DFT results

PbBeF4 in Pnma by r²SCAN+rVV10 -> total magnetic moment 0.00 μB/formula unit
Tc3MnCa2O9 in Pnma, No. 62 by HSE06 hybrid DFT -> total magnetic moment 0.00 μB/formula unit
MnZnSe2 in Pmn2_1, No. 31 by r²SCAN+rVV10 -> total magnetic moment 0.00 μB/formula unit
phenakite-type lithium zinc phosphate by r²SCAN+rVV10 -> total magnetic moment 0.00 μB/formula unit
NiCuGeO4 in Imma, No. 74 by r²SCAN+U -> total magnetic moment 0.00 μB/formula unit
Bi2O6S in C2/c, No. 15 by r²SCAN+rVV10 -> total magnetic moment 0.00 μB/formula unit
TiHf3Te2 in P4mm, No. 99 by r²SCAN+D4 -> total magnetic moment 0.00 μB/formula unit
germanium monosulfide (GeS) in P2_13, No. 198 by r2SCAN meta-GGA -> total magnetic moment 0.00 μB/formula unit
Co2OS in R3m, No. 160 by DFT (PBEsol) -> total magnetic moment 0.01 μB/formula unit
terbium iron garnet (Tb3Fe5O12) in Ia-3d, No. 230 by revPBE (remark: 4f moments left out) -> total magnetic moment 5.0 μB/formula unit
WTiBaO6 in Pmc2_1, No. 26 by r²SCAN+rVV10 -> total magnetic moment 0.00 μB/formula unit
Ti4O4N in I4/m, No. 87 by r2SCAN meta-GGA -> total magnetic moment 0.00 μB/formula unit
NiPtFe2 in Cmmm, No. 65 by DFT-LDA (remark: another spin order may be lower) -> total magnetic moment 6.32 μB/formula unit
Fe3Co in Pmmn by HSE12 (remark: another spin order may be lower) -> total magnetic moment 10.38 μB/formula unit
LaRu2Al3 in P6/mmm by r2SCAN meta-GGA (remark: the magnetic order is undecided) -> total magnetic moment 0.64 μB/formula unit
MoVCaSrO6 in P4_2, No. 77 by r2SCAN meta-GGA -> total magnetic moment 0.00 μB/formula unit
Cu2PtFe in P4mm, No. 99 by DFT-LDA (remark: another spin order may be lower) -> total magnetic moment 2.89 μB/formula unit
Co2FeTb2 in Cmce, No. 64 by r2SCAN meta-GGA (remark: 4f moments left out) -> total magnetic moment 0.00 μB/formula unit
FeNaS2O8 in P-3m1, No. 164 by PBE+U -> total magnetic moment 0.00 μB/formula unit
Bi2PTe3I3 in P31m, No. 157 by rev-vdW-DF2 -> total magnetic moment 0.00 μB/formula unit
FeCa3As3 in Pnma, No. 62 by r2SCAN meta-GGA -> total magnetic moment 0.00 μB/formula unit
TlLi2CsCl4 in P-4m2, No. 115 by r²SCAN+rVV10 -> total magnetic moment 0.00 μB/formula unit
ReFePt2 in I4/mmm by r2SCAN meta-GGA (remark: the magnetic order is undecided) -> total magnetic moment 2.65 μB/formula unit
Ga2NiCo4Ru in R-3m, No. 166 by OFR2 (remark: another spin order may be lower) -> total magnetic moment 7.62 μB/formula unit